Simulation summary

compound	symmetry	method	remark	result
IrSi3Y2	P6/mmm	r2SCAN	-	total spin moment 0.00 μB/formula unit
Cu2HgSiTe4	I-42m	HSE06+D3	-	magnetic moment 0.00 μB/formula unit
Cl4HfN3Y4	R-3m	r²SCAN+D4	-	magnetic moment 0.00 μB/formula unit
Li6BBiN2	P1	r2SCAN	-	net magnetic moment 0.00 μB per formula unit
MgMn2NbO6	P1	PBEsol+U	another spin order may be lower	magnetic moment 1.0 μB per formula unit
FeSi-type CrSi	-	r2SCAN	the magnetic order is undecided	total spin moment 0.6 μB/formula unit
CoFeGaTi	F-43m	r2SCAN	-	total spin moment 0.00 μB/formula unit
CaNaSb	Pnma	r2SCAN	-	net moment per formula unit 0.00 μB